First-principles data

In2Ga3Bi2 in C2/m
functional: r²SCAN+rVV10
plasma frequency: 6.72 eV
rms Fermi velocity ⟨v_F²⟩^(1/2): 10.1 ×10⁵ m/s
resistivity–mean free path product (ρλ): 11.8 ×10⁻¹⁶ Ω m²
min. plasma freq.: 5.58 eV
plasma frequency along the direction where it is highest: 7.37 eV
resistivity × MFP along the best axis: 10.2 ×10⁻¹⁶ Ω m²

In4Ir2Zr5 in Pbam, #55
functional: DFT-r2SCAN
plasma frequency: 2.87 eV
rms Fermi velocity ⟨v_F²⟩^(1/2): 5.17 ×10⁵ m/s
resistivity–mean free path product (ρλ): 32.6 ×10⁻¹⁶ Ω m²
min. plasma freq.: 1.36 eV
plasma frequency along the direction where it is highest: 4.46 eV
resistivity × MFP along the best axis: 14.3 ×10⁻¹⁶ Ω m²

MoTa5W6 in Immm, #71
functional: DFT-r2SCAN
plasma frequency: 7.04 eV
rms Fermi velocity ⟨v_F²⟩^(1/2): 7.77 ×10⁵ m/s
resistivity–mean free path product (ρλ): 8.42 ×10⁻¹⁶ Ω m²
min. plasma freq.: 6.80 eV
plasma frequency along the direction where it is highest: 7.46 eV
resistivity × MFP along the best axis: 7.57 ×10⁻¹⁶ Ω m²

OsRhSc2 in Fm-3m, #225
functional: DFT-r2SCAN
plasma frequency: 6.77 eV
rms Fermi velocity ⟨v_F²⟩^(1/2): 7.84 ×10⁵ m/s
resistivity–mean free path product (ρλ): 8.74 ×10⁻¹⁶ Ω m²

CePr3Pm2N6 in C2/m
functional: DFT-r2SCAN
plasma frequency: 2.83 eV
rms Fermi velocity ⟨v_F²⟩^(1/2): 4.81 ×10⁵ m/s
resistivity–mean free path product (ρλ): 30.1 ×10⁻¹⁶ Ω m²
min. plasma freq.: 2.71 eV
plasma frequency along the direction where it is highest: 2.96 eV
resistivity × MFP along the best axis: 27.4 ×10⁻¹⁶ Ω m²

Au2BiGe2 in I4/mmm, #139
functional: DFT-r2SCAN
plasma frequency: 5.74 eV
rms Fermi velocity ⟨v_F²⟩^(1/2): 8.19 ×10⁵ m/s
resistivity–mean free path product (ρλ): 13.7 ×10⁻¹⁶ Ω m²
min. plasma freq.: 3.85 eV
plasma frequency along the direction where it is highest: 6.48 eV
resistivity × MFP along the best axis: 11.2 ×10⁻¹⁶ Ω m²

ScZn2 in P-62m, #189
functional: DFT-r2SCAN
plasma frequency: 3.85 eV
rms Fermi velocity ⟨v_F²⟩^(1/2): 4.96 ×10⁵ m/s
resistivity–mean free path product (ρλ): 16.9 ×10⁻¹⁶ Ω m²
min. plasma freq.: 2.67 eV
plasma frequency along the direction where it is highest: 5.51 eV
resistivity × MFP along the best axis: 8.39 ×10⁻¹⁶ Ω m²

Fe4AlGe in Pmc21
functional: DFT-r2SCAN
plasma frequency: 4.56 eV
rms Fermi velocity ⟨v_F²⟩^(1/2): 4.70 ×10⁵ m/s
resistivity–mean free path product (ρλ): 13.8 ×10⁻¹⁶ Ω m²
min. plasma freq.: 3.98 eV
plasma frequency along the direction where it is highest: 5.23 eV
resistivity × MFP along the best axis: 11.1 ×10⁻¹⁶ Ω m²

CuRh5 in Cm, #8
functional: DFT-r2SCAN
plasma frequency: 4.32 eV
rms Fermi velocity ⟨v_F²⟩^(1/2): 2.56 ×10⁵ m/s
resistivity–mean free path product (ρλ): 7.85 ×10⁻¹⁶ Ω m²
min. plasma freq.: 3.21 eV
plasma frequency along the direction where it is highest: 5.59 eV
resistivity × MFP along the best axis: 5.29 ×10⁻¹⁶ Ω m²

Mg14SbZn in Amm2, #38
functional: DFT-r2SCAN
plasma frequency: 4.55 eV
rms Fermi velocity ⟨v_F²⟩^(1/2): 7.13 ×10⁵ m/s
resistivity–mean free path product (ρλ): 17.9 ×10⁻¹⁶ Ω m²
min. plasma freq.: 4.24 eV
plasma frequency along the direction where it is highest: 4.84 eV
resistivity × MFP along the best axis: 15.9 ×10⁻¹⁶ Ω m²

IrMg2Rh9 in P4/mmm, #123
functional: DFT-r2SCAN
plasma frequency: 4.70 eV
rms Fermi velocity ⟨v_F²⟩^(1/2): 3.45 ×10⁵ m/s
resistivity–mean free path product (ρλ): 8.39 ×10⁻¹⁶ Ω m²
min. plasma freq.: 3.53 eV
plasma frequency along the direction where it is highest: 5.18 eV
resistivity × MFP along the best axis: 6.98 ×10⁻¹⁶ Ω m²

Pd2RhSe6 in C2/m, #12
functional: r²SCAN+rVV10
plasma frequency: 2.58 eV
rms Fermi velocity ⟨v_F²⟩^(1/2): 4.65 ×10⁵ m/s
resistivity–mean free path product (ρλ): 37.9 ×10⁻¹⁶ Ω m²
min. plasma freq.: 1.25 eV
plasma frequency along the direction where it is highest: 3.28 eV
resistivity × MFP along the best axis: 24.2 ×10⁻¹⁶ Ω m²

MgPt3Sr2Zn4 in P-4m2, #115
functional: DFT-r2SCAN
plasma frequency: 4.16 eV
rms Fermi velocity ⟨v_F²⟩^(1/2): 5.58 ×10⁵ m/s
resistivity–mean free path product (ρλ): 16.9 ×10⁻¹⁶ Ω m²
min. plasma freq.: 3.79 eV
plasma frequency along the direction where it is highest: 4.33 eV
resistivity × MFP along the best axis: 15.6 ×10⁻¹⁶ Ω m²

CNiPtSc2 in P4/mmm, #123
functional: DFT-r2SCAN
plasma frequency: 3.78 eV
rms Fermi velocity ⟨v_F²⟩^(1/2): 3.82 ×10⁵ m/s
resistivity–mean free path product (ρλ): 14.9 ×10⁻¹⁶ Ω m²
min. plasma freq.: 3.45 eV
plasma frequency along the direction where it is highest: 4.37 eV
resistivity × MFP along the best axis: 10.2 ×10⁻¹⁶ Ω m²

TiRhZn2 in F-43m
functional: DFT-r2SCAN
plasma frequency: 4.15 eV
rms Fermi velocity ⟨v_F²⟩^(1/2): 3.58 ×10⁵ m/s
resistivity–mean free path product (ρλ): 10.4 ×10⁻¹⁶ Ω m²

Ag2GaAl in C2/c
functional: DFT-r2SCAN
plasma frequency: 6.84 eV
rms Fermi velocity ⟨v_F²⟩^(1/2): 10.9 ×10⁵ m/s
resistivity–mean free path product (ρλ): 12.0 ×10⁻¹⁶ Ω m²
min. plasma freq.: 6.62 eV
plasma frequency along the direction where it is highest: 7.00 eV
resistivity × MFP along the best axis: 11.6 ×10⁻¹⁶ Ω m²

AgHfPt in P4/nmm, #129
functional: DFT-r2SCAN
plasma frequency: 4.44 eV
rms Fermi velocity ⟨v_F²⟩^(1/2): 6.94 ×10⁵ m/s
resistivity–mean free path product (ρλ): 17.8 ×10⁻¹⁶ Ω m²
min. plasma freq.: 3.65 eV
plasma frequency along the direction where it is highest: 4.79 eV
resistivity × MFP along the best axis: 15.1 ×10⁻¹⁶ Ω m²

AgNa3S6U2 in C2/m, #12
functional: DFT-r2SCAN
plasma frequency: 0.38 eV
rms Fermi velocity ⟨v_F²⟩^(1/2): 1.12 ×10⁵ m/s
resistivity–mean free path product (ρλ): 406 ×10⁻¹⁶ Ω m²
min. plasma freq.: 0.13 eV
plasma frequency along the direction where it is highest: 0.46 eV
resistivity × MFP along the best axis: 278 ×10⁻¹⁶ Ω m²

BiTi5 in Cmmm, #65
functional: DFT-r2SCAN
plasma frequency: 1.99 eV
rms Fermi velocity ⟨v_F²⟩^(1/2): 1.82 ×10⁵ m/s
resistivity–mean free path product (ρλ): 24.4 ×10⁻¹⁶ Ω m²
min. plasma freq.: 1.48 eV
plasma frequency along the direction where it is highest: 2.29 eV
resistivity × MFP along the best axis: 19.6 ×10⁻¹⁶ Ω m²

Ga2Se4Yb in Cccm, #66
functional: r²SCAN+rVV10
plasma frequency: 0.57 eV
rms Fermi velocity ⟨v_F²⟩^(1/2): 1.61 ×10⁵ m/s
resistivity–mean free path product (ρλ): 505 ×10⁻¹⁶ Ω m²
min. plasma freq.: 0.49 eV
plasma frequency along the direction where it is highest: 0.64 eV
resistivity × MFP along the best axis: 420 ×10⁻¹⁶ Ω m²

CoFe4La2O15Sr3 in R-3m, #166
functional: r²SCAN+U
plasma frequency: 2.35 eV
rms Fermi velocity ⟨v_F²⟩^(1/2): 5.08 ×10⁵ m/s
resistivity–mean free path product (ρλ): 47.8 ×10⁻¹⁶ Ω m²
min. plasma freq.: 2.30 eV
plasma frequency along the direction where it is highest: 2.45 eV
resistivity × MFP along the best axis: 46.0 ×10⁻¹⁶ Ω m²

La2Li2Si3 in Cmcm, #63
functional: DFT-r2SCAN
plasma frequency: 1.57 eV
rms Fermi velocity ⟨v_F²⟩^(1/2): 3.94 ×10⁵ m/s
resistivity–mean free path product (ρλ): 84.3 ×10⁻¹⁶ Ω m²
min. plasma freq.: 1.07 eV
plasma frequency along the direction where it is highest: 1.83 eV
resistivity × MFP along the best axis: 65.9 ×10⁻¹⁶ Ω m²

Fe6NiIr in Cmmm
functional: DFT-r2SCAN
plasma frequency: 4.85 eV
rms Fermi velocity ⟨v_F²⟩^(1/2): 4.86 ×10⁵ m/s
resistivity–mean free path product (ρλ): 14.3 ×10⁻¹⁶ Ω m²
min. plasma freq.: 4.54 eV
plasma frequency along the direction where it is highest: 5.18 eV
resistivity × MFP along the best axis: 11.5 ×10⁻¹⁶ Ω m²

CaIn5 in Immm, #71
functional: DFT-r2SCAN
plasma frequency: 6.37 eV
rms Fermi velocity ⟨v_F²⟩^(1/2): 9.87 ×10⁵ m/s
resistivity–mean free path product (ρλ): 12.4 ×10⁻¹⁶ Ω m²
min. plasma freq.: 6.08 eV
plasma frequency along the direction where it is highest: 6.60 eV
resistivity × MFP along the best axis: 12.0 ×10⁻¹⁶ Ω m²